DFT results

r2SCAN meta-GGA predicts that yttrium copper sulfide (YCu3S3) (space group R-3) has a ΔE_f of -1.01 eV/atom. PBEsol+D3(BJ) predicts that RbAu3S2 (space group P-3m1) (remark: doubtful: it relaxed to a cell whose proportions differ from the given one's by over 8%) has a ΔE_f of -0.38 eV/atom. r2SCAN+rVV10 gives titanium tin oxide (Ti2SnO6) (space group C2/c) a ΔE_f of -2.89 eV/atom. rSCAN gives potassium hexafluorobromate (space group R-3m) (remark: doubtful: it includes the strain energy of another functional's geometry) a ΔE_f of -1.55 eV/atom. HSE06 hybrid DFT predicts that InSiAsO6 (space group P-31c) has a ΔE_f of -1.92 eV/atom. r2SCAN meta-GGA gives hafnium thallium carbide (Hf4Tl2C3) (space group R-3m) (no spin) a ΔE_f of -0.77 eV/atom. SCAN+rVV10 predicts that barium aluminum niobate (space group Fm-3m) has a ΔE_f of -3.38 eV/atom. r2SCAN meta-GGA predicts that intermetallic Pt2InSn2 (space group P63/mmc) has a ΔE_f of -0.55 eV/atom. RPA@r2SCAN gives intermetallic Mo2CoCu (space group Pmm2) a ΔE_f of 0.19 eV/atom. r2SCAN+rVV10 predicts that Ba2Bi2O2S3 (space group C2/m) has a ΔE_f of -1.76 eV/atom. r2SCAN meta-GGA gives In2GaN3 (space group P-4m2) a ΔE_f of -0.23 eV/atom. r2SCAN+SOC predicts that intermetallic Sc2Pt5Zn (space group Pbam) (remark: doubtful: it includes the strain energy of another functional's geometry) has a ΔE_f of -1.10 eV/atom. r2SCAN meta-GGA gives strontium palladium phosphide (SrPdP) (space group P63/mmc) a ΔE_f of -1.12 eV/atom. r2SCAN meta-GGA predicts that Sn2Ge3SSe4 (space group R3m) has a ΔE_f of -0.26 eV/atom. r2SCAN meta-GGA predicts that delta-yttrium sulfide has a ΔE_f of -2.40 eV/atom. In experiments on it, the formation enthalpy is -1180 kJ/mol (298 K). r2SCAN meta-GGA predicts that MnPt5Ge (space group P4/mmm) has a ΔE_f of -0.48 eV/atom. TPSS predicts that intermetallic Ti3Cu (space group I4/mmm) has a ΔE_f of 0.03 eV/atom. r2SCAN meta-GGA predicts that intermetallic La2RhGa4Sn2 (space group I4/mmm) has a ΔE_f of -0.66 eV/atom. r2SCAN meta-GGA gives intermetallic Rh2PdZn3 (space group Cmmm) a ΔE_f of -0.52 eV/atom. r2SCAN meta-GGA gives intermetallic CrMn3Co4 (space group I4/mmm) a ΔE_f of -0.06 eV/atom. vdW-DF-C09 gives PdO2F (space group C2221) a ΔE_f of -0.83 eV/atom. AM05 predicts that Nb2SC MAX phase (space group P63/mmc) (remark: doubtful: it includes the strain energy of another functional's geometry) has a ΔE_f of -0.93 eV/atom. r2SCAN+rVV10 predicts that Fe4SnSe3S2 (space group I4/mmm) has a ΔE_f of -0.39 eV/atom. r2SCAN+rVV10 gives a randomly mixed alloy of MoSSe (space group R3m) a ΔE_f of -0.87 eV/atom. HSE06 hybrid DFT predicts that ordered AlSb0.875As0.125 (space group Fmm2) (remark: doubtful: it includes the strain energy of another functional's geometry) has a ΔE_f of -0.32 eV/atom. r2SCAN meta-GGA predicts that BeSnPBi (space group Cc) has a ΔE_f of -0.03 eV/atom. r2SCAN meta-GGA predicts that intermetallic LaRh2In (space group P4/mmm) has a ΔE_f of -0.65 eV/atom. r2SCAN meta-GGA gives intermetallic SrZn5 (space group Pnma) a ΔE_f of -0.26 eV/atom. DFT (PBEsol) gives ordered HgBe2S1.5Se1.5 (space group P3m1) a ΔE_f of -0.58 eV/atom. r2SCAN meta-GGA gives intermetallic YMg4Cu (space group Cmmm) a ΔE_f of -0.13 eV/atom. LAK predicts that intermetallic LaNiAl (space group C2/m) (remark: doubtful: it includes the strain energy of another functional's geometry) has a ΔE_f of -0.49 eV/atom. TM predicts that HgAsP (space group R3m) (remark: doubtful: it includes the strain energy of another functional's geometry) has a ΔE_f of 0.07 eV/atom.